crystal	symmetry	case	theory	remark	result
EuH2	Pnma	-	r2SCAN	-	ρ 6.42 g cm⁻³; crystal binding energy relative to isolated atoms 2.99 eV per atom
MgHg$_2$Cl$_6$	C2/m, monoclinic	-	HSE06+D3(BJ)	-	theoretical band gap 3.61 eV
zinc-blende gallium phosphide	-	Mg replacing Ga next to Mg replacing Ga	HSE06	-	association energy for p-type limit, E$_F$ = E$_v$ (positive = bound) 0.03 eV; association energy for E$_F$ = E$_v$ + E$_g$/2 (positive = bound) -0.34 eV; association energy for n-type limit, E$_F$ = E$_c$ (positive = bound) -0.34 eV; association energy for neutral pair from neutral constituents (positive = bound) 0.03 eV
La$_2$Ni$_2$Si	Immm, orthorhombic	-	r2SCAN	-	elastic stiffness constant C$_{44}$ 21.2 GPa; elastic stiffness constant C$_{55}$ 16.9 GPa; elastic stiffness constant C$_{66}$ 30.1 GPa
BiSAt	P21/m	+1.5% uniaxial strain along [100]	rVV10	-	lowest q = 0 optical phonon frequency ν$_{opt}$ (minus sign if imaginary) 36.02 cm-1
BaGeTeO$_6$	P-6c2, hexagonal	Sb replacing Ge	r2SCAN with HSE06 band edges	further charges may be stable	number of unpaired electrons in the +1 charge state 0.00; number of unpaired electrons in the 0 charge state 1
Ca2Rh2Al3	C2/m	-	r2SCAN	-	heat of formation -0.75 eV per atom
perovskite-type LaRh$_3$B	-	Al replacing B, 12.5% Al	r2SCAN	-	unit cell dimension a 4.298 Å; average distance from the dopant site to its 6 nearest neighbors 2.316 Å; change in average atomic volume 2.711 %
Y$_3$Ga$_3$Zn$_2$N$_2$	R-3m, rhombohedral	on the lattice of Y3Sc3Zn2N2	HSE06	-	theoretical band gap 0.00 eV
C$_2$H$_5$O$_5$P	P2$_1$2$_1$2$_1$, orthorhombic	-	r2SCAN+rVV10 shifted to the HSE06 gap	-	n$_a$(589 nm) 1.52; refractive index for 589 nm light polarised parallel to the b-axis 1.66; index of refraction along c at a wavelength of 589 nm 1.64
Sr$_2$PtScO$_6$	C2/m, monoclinic	-	r2SCAN	has imaginary modes	largest imaginary phonon frequency -46 cm-1
orthorhombic antimony trisulfide	-	at 300 K	r2SCAN+rVV10	-	grain-interior phonon thermal conductivity parallel to a at 100 nm grain size 0.39 W/m-K; b-axis lattice thermal conductivity of a single 100 nm grain 2.3 W/m-K; grain-interior phonon thermal conductivity parallel to c at 100 nm grain size 0.77 W/m-K
Ti$_2$AgAu	P2/m, monoclinic	4 + 4 superlattice	v2-sregTM	-	density of states within about 0.4 eV of the Fermi energy 0.882 states/eV per atom; spin polarization around the Fermi energy 18.40 %; maximum local spin moment 0.850 μB
K$_3$YSi$_2$O$_7$	P6$_3$/mmc, hexagonal	-	r2SCAN shifted to the HSE06 gap	-	direct-transition absorption onset at α = 1 × 10⁴ cm⁻¹ 6.52 eV; theoretical absorption onset relative to the band gap 1.34 eV; direct-transition absorption onset at α = 10 × 10⁴ cm⁻¹ 7.65 eV; linear absorption coefficient (direct transitions, 589 nm) 0.00 per μm; limiting efficiency of a 0.5-micrometre-thick solar cell based on the direct absorption spectrum 0.0 %
Y4N2Se2S	C2/m	-	r2SCAN	-	average phonon frequency of the Y atoms 169 cm-1; average phonon frequency of the N atoms 471 cm-1; average phonon frequency of the Se atoms 133 cm-1; average phonon frequency of the S atoms 240 cm-1
a-O$_{62.5}$Al$_{25}$Si$_{12.5}$	-	F at an interstitial site, mean over sites, Fermi level at the valence band's top, against F2 molecules	r2SCAN	the same calculation in HSE06 failed its lab check; a learned potential made the glass	ΔE$_f$ (charge state 0) -1.34 eV; ΔE$_f$ (charge state -1) -0.96 eV